{"formula": "Mn2CaAs2O8", "sg": "#148", "xc": "PBE+U", "unit cell volume (hexagonal axes, 39 atoms) [Å³]": 471.9}
{"formula": "La6TeS12", "sg": "#148", "xc": "HSE06", "unit cell volume (hexagonal axes, Z = 3) [Å³]": 1547, "volume per atom [Å³]": 27.14}
{"formula": "tetragonal CoBaS2", "xc": "r2SCAN+rVV10", "unit cell volume [Å³]": 176.6, "number of formula units Z": 2}
{"formula": "ZnMg3O4", "sg": "#156", "xc": "GGA-PBE", "unit cell volume [Å³]": 98.00, "number of formula units Z": 1, "volume per atom [Å³]": 12.25}
{"formula": "SnMgF4", "sg": "#36", "xc": "r²SCAN", "unit cell volume (Z = 4) [Å³]": 334.8}
{"formula": "Bi4MgO8", "sg": "#2", "xc": "r2SCAN+D3(BJ)", "unit cell volume (Z = 1) [Å³]": 194.2, "volume per atom [Å³]": 14.94}
{"formula": "Zr2N2Te", "sg": "#164", "xc": "r²SCAN", "unit cell volume [Å³]": 83.99, "number of atoms in the cell": 5, "volume per atom [Å³]": 16.80}
{"formula": "AgNbGe2", "sg": "#129", "xc": "PET-OMat-S (machine-learned potential)", "unit cell volume [Å³]": 138.0, "number of atoms in the cell": 8, "volume per atom [Å³]": 17.25}
{"formula": "Ga3AlMn4Ge4", "sg": "#107", "xc": "HSE06", "remark": "doubtful", "unit cell volume [Å³]": 411.5, "number of atoms in the cell": 24}
{"formula": "rock-salt GeTe", "sg": "Fm-3m", "xc": "LDA", "unit cell volume (Z = 4) [Å³]": 201.9}
{"formula": "In7EuK2", "sg": "#63", "xc": "PBE+U", "unit cell volume (40 atoms) [Å³]": 1247}
{"formula": "Pb4V2O21Se6", "sg": "#43", "xc": "HSE06+D3", "unit cell volume (264 atoms) [Å³]": 3897}
{"formula": "rock-salt barium selenide", "sg": "#225", "xc": "r²SCAN", "unit cell volume [Å³]": 296.0, "number of formula units Z": 4, "volume per atom [Å³]": 37.00}
{"formula": "Hf2GeSiO8", "sg": "#156", "xc": "GGA-PBEsol", "unit cell volume (12 atoms) [Å³]": 282.6}
{"formula": "Rb2Te2", "sg": "#55", "xc": "r2SCAN+rVV10", "unit cell volume (8 atoms) [Å³]": 308.7}
{"formula": "LiNa5O6", "sg": "#155", "xc": "r²SCAN", "unit cell volume (hexagonal axes, 36 atoms) [Å³]": 431.0}
{"formula": "NiSc3C4", "sg": "#71", "xc": "LDA", "unit cell volume (16 atoms) [Å³]": 169.6, "volume per atom [Å³]": 10.60}
{"formula": "MnAl2S2Se2", "sg": "P1", "xc": "HSE06", "unit cell volume (7 atoms) [Å³]": 166.5}
{"formula": "HfSi2N4", "sg": "#11", "xc": "GFN1-xTB (tight binding)", "unit cell volume [Å³]": 179.6, "number of formula units Z": 2}
{"formula": "Nb2RuMo", "sg": "C2/m", "xc": "PET-MAD-S 1.6 (machine-learned potential)", "unit cell volume (Z = 2) [Å³]": 129.9, "volume per atom [Å³]": 16.24}
{"formula": "Ga2SrGeO6", "sg": "#12", "xc": "r²SCAN", "unit cell volume [Å³]": 259.8, "number of formula units Z": 2, "volume per atom [Å³]": 12.99}
{"formula": "ReMoW2Se8", "sg": "#44", "xc": "r2SCAN+D3(BJ)", "unit cell volume [Å³]": 491.2, "number of atoms in the cell": 24}
{"formula": "GaInRb2As2O", "sg": "#8", "xc": "GGA-PBEsol", "unit cell volume (Z = 2) [Å³]": 358.2, "volume per atom [Å³]": 25.59}
{"formula": "La2Tc3O9", "sg": "P-3c1", "xc": "HSE06", "unit cell volume (28 atoms) [Å³]": 358.1, "volume per atom [Å³]": 12.79}